First-principles data

[r2SCAN] tetragonal La2MgRuSr (P4/mmm, #123): formation energy from the elements = -0.15 eV/atom
[HSE06] Bi2Pt2O7 (Fd-3m): calculated Eg^dir = 2.24 eV, calculated SOC-corrected band gap = 1.83 eV